formula	space group	functional	remark	formation energy [eV/atom]
orthorhombic LaGaO3	Pnma	r²SCAN	-	-2.94
BiFeO$_{3}$	R$\bar{3}$c, rhombohedral	SCAN	doubtful: it includes the strain energy of another functional's geometry	-1.34
Rb2HgGeSe4	I-42m	r²SCAN	-	-0.84
In$_{2}$AlGaN$_{3}$As	Cm, monoclinic	GGA-PBEsol	-	-0.20
MgCo$_{2}$P$_{2}$	I4/mmm, tetragonal	r2SCAN+rVV10	-	-0.58
Ti2Fe	I4/mmm	HSE06	doubtful: it includes the strain energy of another functional's geometry	0.08
BaAgO$_{2}$	Cmmm, orthorhombic	GGA-PBEsol	-	-1.42
Cs3BaGe2Cl9	P-3m1	r2SCAN+rVV10	-	-1.92
Zr$_{3}$MoCo$_{8}$	R3m, rhombohedral	r²SCAN	-	-0.13
LiNa2AgO2	I4/mmm	GGA-PBEsol	-	-1.12
ZnTiMoO6	Pbcn	r2SCANh	-	-2.43
CaNiZn$_{11}$	C2/m, monoclinic	r²SCAN	-	-0.19